Computed values

Formula	Space group	Method	Result
orthorhombic intermetallic YVCoAg	Amm2, No. 38	PBE	cell volume V (8 atoms) 155.5 Å³
cubic lithium zirconium nitride (LiZr3N4)	Pm-3m, No. 221	r2SCAN	unit cell volume (Z = 1) 91.60 Å³
hexagonal barium gold silicide (BaAu2Si)	P63/mmc, No. 194	PET-OMAD-S (machine-learned potential)	unit-cell volume (8 atoms) 192.7 Å³
orthorhombic lanthanum yttrium gallium germanide (LaYGaGe)	Amm2, No. 38	r2SCAN	volume of the conventional unit cell (Z = 2) 203.7 Å³; volume per atom 25.47 Å³
SnSi7	Cmm2	PBE	volume of the conventional unit cell (16 atoms) 373.4 Å³
Ge2O3	R-3	r2SCAN	volume of the conventional unit cell (hexagonal axes) 417.3 Å³; number of formula units Z 6
orthorhombic Ga2InB2As5	Imm2, No. 44	PBEsol	volume of the conventional unit cell 388.9 Å³; number of formula units Z 2
orthorhombic CdNa2SiO4	C2221, No. 20	r2SCAN	cell volume V 451.8 Å³; number of atoms in the cell 32